At the r²SCAN level, Mg14GaSb in P-6m2 shows an electrons outside the atoms per formula unit of 7.83.
According to HSE, zircon-type lutetium orthovanadate in I4_1/amd has a formation energy of -3.11 eV per atom.